DFT results

When a (001)-oriented monoclinic TlInBr4Cl2 surface (C2) is calculated with DD-RSH-CAM, with the vacuum from r2SCAN+rVV10, the surface ionisation energy by DD-RSH-CAM is 8.86 eV and the surface electron affinity by DD-RSH-CAM is 4.99 eV.